Simulation summary

| formula | symmetry | case | functional | remark | result | experiment |
|---|---|---|---|---|---|---|
| BaMgZn | C2/m | - | r2SCAN | - | interband part of Im ε(ω) at a photon energy of 0.5 eV 42; interband part of Im ε(ω) at a photon energy of 0.75 eV 30; interband part of Im ε(ω) at a photon energy of 1 eV 25; interband part of Im ε(ω) at a photon energy of 1.25 eV 22; interband part of Im ε(ω) at a photon energy of 1.5 eV 16; interband part of Im ε(ω) at a photon energy of 2 eV 13 | - |
| NaFe3V3O12 | P1 | - | r2SCAN+U | - | elastic constant C44 32.8 GPa; elastic constant C55 33.8 GPa; elastic constant C66 39.1 GPa; elastic constant C14 -4.9 GPa; elastic constant C15 -5.2 GPa; elastic constant C16 2.3 GPa | - |
| Cu2GaAlSe4 | I-4 | +3.6% shear strain between [110] and [001] | PBEsol | - | theoretical electronic band gap 0.46 eV | unstrained CuAl0.5Ga0.5Se2 (alloy): band gap 2.21 eV (single crystal, 10 K, from A exciton series, wavelength-modulated reflectivity) |
| BaSrGeS4 | P2_1/m | Ge-site vacancy, in the growth regime where the defect forms most readily | r2SCAN+rVV10 with HSE06 band edges | By its imaginary polar vibration the perfect crystal would distort at 0 K, and these numbers are for the undistorted form | E_f(q = -4, EF = E_VBM) 9.53 eV | - |
| NaCa2SbO | P4/mmm | - | PBEsol | - | lowest zone-center optical phonon frequency (negative if imaginary) 124.0 cm⁻¹ | - |
| Ca4O3F2 | C2/m | - | r2SCAN | - | V/N 15.3 Å³ per atom | - |
| AgC6F5 | Cmcm | O at the F position, 8g site at (0.24, 0.4, 0.25) | r2SCAN+rVV10 with HSE06 band edges | - | number of unpaired electrons (q = 0) 1; number of unpaired electrons (q = -1) 0.00 | - |
| lanthanum magnesium platinum germanide La2MgPt3Ge4 | P-4m2 | - | r2SCAN | - | elastic constant C11 183 GPa; elastic constant C12 67.2 GPa; elastic constant C13 96.5 GPa; elastic constant C33 166 GPa; elastic constant C44 59.3 GPa; elastic constant C66 39.6 GPa | - |
| Zr4GeC2Bi | P-6m2 | - | r2SCAN | metallic, and in good metals electrons carry most of the heat | bulk-to-shear modulus ratio 1.81; vl 5.48 km/s; speed of sound (transverse waves) 3.09 km/s; average acoustic velocity 3.44 km/s; θ_Debye 393 K; κ_min 0.96 W m-1 K-1 | - |
| ZnSe (001) with a Tb overlayer | - | - | r2SCAN | - | γ_int -4.19 J m⁻² | - |
| Ca2MnGeO6 | P2_1/c | - | r2SCAN+U | - | shear modulus 112 GPa; Young's modulus (Y) 283 GPa; Poisson's ratio 0.26; crystallographic density Dx 4.87 g/cm3; modulus of hydrostatic compression 194 GPa; AU 0.09 | - |
| a-(In2O3)0.242(SnO2)0.484(GeO2)0.273 | - | - | r2SCAN+rVV10 | a learned potential made the glass; this method failed its lab check; its conductivities tend to be low | Allen–Feldman thermal conductivity κAF at T = 600 K 0.843 W m-1 K-1 | - |
| calcium zirconium oxide CaZrO3 | R-3 | - | HSE06 | - | theoretical electronic band gap 6.53 eV | - |
| Ti2RhIrAs2 | Pm | S on As's site, site 1b at 0.12 0.5 0.88 | HSE06 | further charges may be stable | (+/0) CTL above the VBM 1.58 eV; donor ionization energy (+/0) 0.15 eV | - |
| platinum palladium selenide Pt2PdSe6 | P-31c | - | HSE06+D3(BJ) | - | density of states within about 0.4 eV of the Fermi energy 0.209 states/eV per atom | - |
| lead zirconium titanium oxide Pb8Zr5Ti3O24 | Pm | - | r2SCAN | - | electron effective mass mn* (density of states) 5.0 m_e; Nc at room temperature 2.8e+20 cm⁻³; energy of the next conduction band above the lowest one 0.09 eV; effective mass of holes 0.69 m_e; density of states effective mass of holes 0.74 m_e; effective density of states at the valence band edge at room temperature 1.6e+19 cm⁻³ | - |
| ordered Hf0.5Zr0.5O2 | Pc | complex formed by W at the Hf position and a Zr-site vacancy, long-range-ordered alloy | r2SCAN | the host may rearrange around W_Hf–v_Zr(+1); a level of W_Hf–v_Zr may be missing | (+/0) CTL above the VBM 0.78 eV | - |
| cesium mercury thallium chloride CsHgTlCl6 | P312 | - | PET-OMAD-S (machine-learned potential) | - | G_VRH 4.50 GPa; VRH Young's modulus 12.31 GPa; c11 24.81 GPa; c12 16.25 GPa; c13 7.36 GPa; c33 29.33 GPa | - |
| lanthanum zirconium niobium nitride LaZrNbN3 | P2_1/m | - | r2SCAN | - | elastic constant C44 133 GPa; elastic constant C55 88.3 GPa; elastic constant C66 110 GPa; elastic constant C15 12.5 GPa; elastic constant C25 -15.9 GPa; elastic constant C35 4.7 GPa | - |
| europium gallium phosphide Eu3GaP3 | Cmce | - | r2SCAN+rVV10 | - | elastic constant C11 111 GPa; elastic constant C12 32.4 GPa; elastic constant C13 23.5 GPa; elastic constant C22 104 GPa; elastic constant C23 35.1 GPa; elastic constant C33 123 GPa | - |
| cesium palladium chloride Cs2PdCl4 | P4/mmm | - | r2SCAN+rVV10 shifted to the HSE06 gap | - | refractive index in the long-wavelength limit 1.68; high-frequency relative permittivity 2.83; refractive index n (λ = 589 nm) 1.72; birefringence Δn at long wavelengths 0.149; 589 nm birefringence 0.173; constringence 28 | Cs2PdCl4 (phase not stated): refractive index 1.556 (least principal value) |
| Pb4MgTiNb2O12 | Pmm2 | - | r2SCAN | - | mean Pb Bader volume 19.9 Å3; mean Mg Bader volume 4.6 Å3; mean Ti Bader volume 7.1 Å3; mean Nb Bader volume 9.0 Å3; mean O Bader volume 12.9 Å3 | - |
| ytterbium iron germanide YbFe6Ge6 | P6/mmm | - | r2SCAN | - | orbital-resolved DOS at EF for Yb 5d (eV⁻¹ per Yb atom) 0.20; orbital-resolved DOS at EF for Yb 4f (eV⁻¹ per Yb atom) 0.38; orbital-resolved DOS at EF for Fe 3d (eV⁻¹ per Fe atom) 0.32; orbital-resolved DOS at EF for Ge 4s (eV⁻¹ per Ge atom) 0.018; orbital-resolved DOS at EF for Ge 4p (eV⁻¹ per Ge atom) 0.091 | - |
| GaAlSi2As2 | P63mc | - | r2SCAN+rVV10 | - | crystallographic density Dx 3.85 g/cm3; energy relative to competing phases 49 meV per atom; atomization energy per atom 4.06 eV atom⁻¹ | - |
| MoSi | P4/nmm | - | r2SCAN | - | orbital-resolved DOS at EF for Mo 4d (eV⁻¹ per Mo atom) 0.48; orbital-resolved DOS at EF for Si 3p (eV⁻¹ per Si atom) 0.076 | - |
| Ga4PAsSb2 | Amm2 | under 1 GPa pressure | WC | - | V/N 24.9 Å³ per atom | - |
| film of fcc Cu (110) on X1-La2SiO5 (100) | - | - | r2SCAN+rVV10 | this method failed a lab check: work of separation | work of separation 1.11 J m⁻² | - |
| Co11NiZn4C2 | I4mm | - | optPBE-vdW | - | net spin moment 0.59 μB per atom | - |
| GeNb3O6 | P6_3/mcm | - | r2SCAN | - | per-atom electron population of the occupied O(2p) states 4.8; centre of gravity of the occupied O 2p states with respect to the Fermi energy -4.73 eV | - |
| silver manganese chromium selenide Ag2MnCr2Se6 | C2/m | (13-1) slab, AgSe3 termination above MnCr2 | r2SCAN | - | work function 5.49 eV | - |
| GaAl3N4 | Pmn21 | N on Al's site, site 2a at 0 0.83 0.5, in the growth that favours it most | r2SCAN with HSE06 band edges | - | E_f(q = +2, EF = E_VBM) 5.58 eV; E_f(q = +1, EF = E_VBM) 6.76 eV; E_f(q = 0, EF = E_VBM) 9.14 eV; E_f(q = -1, EF = E_VBM) 11.77 eV; E_f(q = -3, EF = E_VBM) 19.51 eV; E_f(q = -4, EF = E_VBM) 24.41 eV | - |
| zirconium tin oxide ZrSnO4 | P2/c | - | r2SCAN | - | formation energy from the elements -2.77 eV atom⁻¹ | - |